Simulation summary

DFT (r2SCAN) run on Hf5Mg3O13(10-1) surface (P-1, no. 2) finished: adsorption energy of whole CH4 in r2SCAN = -0.26 eV